1. AgS₂Cl (space group No. 12): r2SCAN+rVV10 shifted to the HSE06 gap calculated onset above band gap 0.22 eV, onset of direct absorption at 10 per μm 1.59 eV, direct absorption at 589 nm 63 per μm, efficiency of an ideal solar cell 0.5 μm thick by direct absorption 24.0 %
2. TlBiSnS₃ (space group No. 11): r2SCAN+rVV10 shifted to the HSE06 gap calculated onset above band gap 0.34 eV, onset of direct absorption at 10 per μm 1.99 eV, direct absorption at 589 nm 16 per μm, efficiency of an ideal solar cell 0.5 μm thick by direct absorption 24.2 %
3. Na2TiSe3 (space group P21/m): r2SCAN shifted to the HSE06 gap calculated onset above band gap 0.14 eV, onset of direct absorption at 10 per μm 1.63 eV, direct absorption at 589 nm 20 per μm, efficiency of an ideal solar cell 0.5 μm thick by direct absorption 28.0 %
4. K4Na2BiAs (space group P-6m2): r2SCAN+rVV10 shifted to the HSE06 gap calculated onset above band gap 0.33 eV, onset of direct absorption at 10 per μm 1.93 eV, direct absorption at 589 nm 19 per μm, efficiency of an ideal solar cell 0.5 μm thick by direct absorption 10.9 %
5. Li₂YbGeO₂S₂ (space group No. 5): r2SCAN shifted to the HSE06 gap calculated onset above band gap 0.23 eV, onset of direct absorption at 10 per μm 2.77 eV, direct absorption at 589 nm 0.00 per μm, efficiency of an ideal solar cell 0.5 μm thick by direct absorption 11.8 %
6. Sr3Th3PuN8 (space group R-3m): r2SCAN shifted to the HSE06 gap calculated onset above band gap 0.71 eV, onset of direct absorption at 10 per μm 2.82 eV, direct absorption at 589 nm 0.016 per μm, efficiency of an ideal solar cell 0.5 μm thick by direct absorption 10.0 %
7. Sr₄Sb₂S (space group No. 64): r2SCAN+rVV10 shifted to the HSE06 gap calculated onset above band gap 0.19 eV, onset of direct absorption at 10 per μm 2.09 eV, direct absorption at 589 nm 12 per μm, efficiency of an ideal solar cell 0.5 μm thick by direct absorption 24.8 %
8. MgInGaTe4 (space group I-4): r2SCAN shifted to the HSE06 gap+SOC calculated onset above band gap 0.06 eV, onset of direct absorption at 10 per μm 2.50 eV, direct absorption at 589 nm 2.5 per μm, efficiency of an ideal solar cell 0.5 μm thick by direct absorption 23.1 %
9. Sr₃CoRu₂O₉ (space group No. 164): r2SCAN+U shifted to the HSE06 gap calculated onset above band gap 0.38 eV, onset of direct absorption at 10 per μm 2.20 eV, direct absorption at 589 nm 6.2 per μm, efficiency of an ideal solar cell 0.5 μm thick by direct absorption 18.8 %
10. CsIrNbO₆ (space group No. 74): r2SCAN shifted to the HSE06 gap calculated onset above band gap 0.03 eV, onset of direct absorption at 10 per μm 1.92 eV, direct absorption at 589 nm 21 per μm, efficiency of an ideal solar cell 0.5 μm thick by direct absorption 30.9 %
11. ordered SbTe₀.₅S₂.₅ (space group No. 63): r2SCAN+rVV10 shifted to the HSE06 gap calculated onset above band gap 0.25 eV, onset of direct absorption at 10 per μm 1.02 eV, direct absorption at 589 nm 26 per μm, efficiency of an ideal solar cell 0.5 μm thick by direct absorption 19.1 %
12. ThAgAsO (space group No. 129): r2SCAN shifted to the HSE06 gap calculated onset above band gap 0.31 eV, onset of direct absorption at 10 per μm 2.22 eV, direct absorption at 589 nm 5.2 per μm, efficiency of an ideal solar cell 0.5 μm thick by direct absorption 8.8 %
13. MgScVS4 (space group Imma): r2SCAN shifted to the HSE06 gap calculated onset above band gap 0.09 eV, onset of direct absorption at 10 per μm 3.09 eV, direct absorption at 589 nm 2.0 per μm, efficiency of an ideal solar cell 0.5 μm thick by direct absorption 21.3 %
14. LiCeClF₄ (space group No. 12): r2SCAN shifted to the HSE06 gap calculated onset above band gap 0.23 eV, onset of direct absorption at 10 per μm 2.81 eV, direct absorption at 589 nm 0.00 per μm, efficiency of an ideal solar cell 0.5 μm thick by direct absorption 9.2 %
15. Tl3TaSe3S (space group R3m): r2SCAN+rVV10 shifted to the HSE06 gap calculated onset above band gap 0.15 eV, onset of direct absorption at 10 per μm 3.06 eV, direct absorption at 589 nm 0.00 per μm, efficiency of an ideal solar cell 0.5 μm thick by direct absorption 6.4 %
16. Pb₄Te₃I₂ (space group No. 12): r2SCAN shifted to the HSE06 gap+SOC calculated onset above band gap 0.14 eV, onset of direct absorption at 10 per μm 1.43 eV, direct absorption at 589 nm 50 per μm, efficiency of an ideal solar cell 0.5 μm thick by direct absorption 20.0 %
17. K2Na4BiSb (space group P-6m2): r2SCAN shifted to the HSE06 gap+SOC calculated onset above band gap 0.16 eV, onset of direct absorption at 10 per μm 1.58 eV, direct absorption at 589 nm 27 per μm, efficiency of an ideal solar cell 0.5 μm thick by direct absorption 0.6 %
18. sodium bismuthide (space group No. 165): r2SCAN+rVV10 shifted to the HSE06 gap calculated onset above band gap 0.18 eV, onset of direct absorption at 10 per μm 1.86 eV, direct absorption at 589 nm 27 per μm, efficiency of an ideal solar cell 0.5 μm thick by direct absorption 2.3 %
19. Ba2FeS3 (space group Pnma): r2SCAN+rVV10 shifted to the HSE06 gap calculated onset above band gap 0.01 eV, onset of direct absorption at 10 per μm 2.55 eV, direct absorption at 589 nm 0.00 per μm, efficiency of an ideal solar cell 0.5 μm thick by direct absorption 12.3 %
20. Na₄GaIr₃S₈ (space group No. 166): r2SCAN shifted to the HSE06 gap calculated onset above band gap 0.04 eV, onset of direct absorption at 10 per μm 2.99 eV, direct absorption at 589 nm 0.00 per μm, efficiency of an ideal solar cell 0.5 μm thick by direct absorption 14.9 %
21. indium selenoiodide (space group No. 156): r2SCAN+rVV10 shifted to the HSE06 gap calculated onset above band gap 0.41 eV, onset of direct absorption at 10 per μm 2.84 eV, direct absorption at 589 nm 0.00 per μm, efficiency of an ideal solar cell 0.5 μm thick by direct absorption 9.9 %
22. Sr₃Hf₂VO₉ (space group No. 12): r2SCAN+U shifted to the HSE06 gap calculated onset above band gap 1.57 eV, onset of direct absorption at 10 per μm 4.64 eV, direct absorption at 589 nm 0.00 per μm, efficiency of an ideal solar cell 0.5 μm thick by direct absorption 0.5 %
23. LiAgCeCl₆ (space group No. 163): r2SCAN+rVV10 shifted to the HSE06 gap calculated onset above band gap 0.16 eV, onset of direct absorption at 10 per μm 2.43 eV, direct absorption at 589 nm 0.00 per μm, efficiency of an ideal solar cell 0.5 μm thick by direct absorption 14.8 %
24. PtTiSe₄ (space group No. 10): r2SCAN+rVV10 shifted to the HSE06 gap calculated onset above band gap 0.31 eV, onset of direct absorption at 10 per μm 0.92 eV, direct absorption at 589 nm 22 per μm, efficiency of an ideal solar cell 0.5 μm thick by direct absorption 10.7 %